First-principles data

compound & method & remark & result \\
\hline
BaSn$_{x}$Ti$_{1-x}$O$_{3}$ (x = 0.75)/KTaO$_{3}$ heterojunction, pseudomorphic on BaSn$_{0.75}$Ti$_{0.25}$O$_{3}$(001) & a dielectric-dependent hybrid + spin-orbit coupling & this method failed a lab check: barrier for electrons & electron barrier from the first layer into the second -0.305 eV \\
Ca$_{2}$SnO$_{4}$(010) (Pbam) with a SnSb$_{2}$Te$_{4}$(0001) (R$\bar{3}$m) overlayer & r²SCAN+rVV10 & - & work of separation 0.455 J/m²; shortest distance across 2.17 Å; interface dipole 1.03 eV \\